[DFT (r2SCAN)] Lu4Sn3PbO14 in R-3m, #166: unit cell volume (hexagonal axes) = 840.8 Å³, number of atoms in the cell = 66, volume per atom = 12.74 Å³
[DFT (PBE)] HoCrC2 in Cmcm: unit cell volume = 185.9 Å³, number of formula units Z = 4, volume per atom = 11.62 Å³
[DFT (PBEsol)] CrCo3 in P6_3/mmc, #194: unit cell volume (8 atoms) = 80.46 Å³, volume per atom = 10.06 Å³
[DFT (PBE)] chalcopyrite-type ZnGeP2: unit cell volume (Z = 4) = 328.9 Å³
[MACE-MPA-0 (machine-learned potential)] Zr4CuAs in P4/mcc: cell volume = 235.7 Å³, number of atoms in the cell = 12
[DFT (LDA)] PdCo2PtGe2 in P3m1, #156: volume of the unit cell = 78.55 Å³, number of formula units Z = 1
[r2SCAN+rVV10] C2H7O8PSr in P2_1/c, #14: unit cell volume (76 atoms) = 708.3 Å³
[DFT (PBEsol)] Ta2GaC in R-3m, #166: unit cell volume (hexagonal axes, Z = 3) = 169.9 Å³
[hybrid DFT (HSE06)] CsAgC2 in P4/mmm, #123: volume of the unit cell (Z = 1) = 124.6 Å³
[DFT (r2SCAN)] Pd3AgCu2Au2In4 in P3m1, #156: unit cell volume = 203.7 Å³, number of formula units Z = 1
[PET-MAD-S 1.6 (machine-learned potential)] BaCuSbSe3 in P2_1/m, #11: cell volume V (Z = 2) = 330.9 Å³
[HSE12] HfRh2Cu in P4/mmm, #123: volume of the conventional unit cell (Z = 1) = 58.22 Å³
[DFT (r2SCAN)] CuHgPS4 in Pna2_1, #33: unit cell volume (Z = 4) = 581.0 Å³
[DFT (PBEsol)] Ca4ZnSe5 in R-3m: volume of the unit cell (hexagonal axes, 30 atoms) = 715.6 Å³
[DFT (PBEsol)] CuSnO2 in Imma, #74: unit cell volume = 267.1 Å³, number of formula units Z = 4
[PET-OMat-S (machine-learned potential)] Sc3CoC4 in Immm, #71: volume of the conventional unit cell (16 atoms) = 178.4 Å³
[DFT (r2SCAN)] K2Tl2SeS3 in Fmm2, #42: conventional cell volume = 872.3 Å³, number of formula units Z = 4
[PET-OMat-S (machine-learned potential)] Sc3AlN4 in C2/m: cell volume = 346.7 Å³, number of atoms in the cell = 32, volume per atom = 10.83 Å³
[vdW-DF-cx] PbHgO2 in Pmma, #51 (remark: doubtful: it relaxed to a cell whose proportions differ from the given one's by over 8%): unit cell volume = 127.9 Å³, number of atoms in the cell = 8
[DFT (r2SCAN)] Rb2KCu3Bi2 in R-3m, #166: unit-cell volume (hexagonal axes, 24 atoms) = 761.6 Å³, volume per atom = 31.73 Å³
[DFT (PBEsol)] GaAl2As3 in C2221: unit cell volume (Z = 4) = 547.0 Å³
[DFT (r2SCAN)] YHf2Zn6 in P6/mmm, #191: conventional cell volume (9 atoms) = 157.0 Å³
[DFT (r2SCAN)] KLuF4 in P4/mmm, #123: unit cell volume (Z = 1) = 88.56 Å³
[DFT (r2SCAN)] Mg2TiB6 in Pbam, #55: unit cell volume = 347.8 Å³, number of atoms in the cell = 36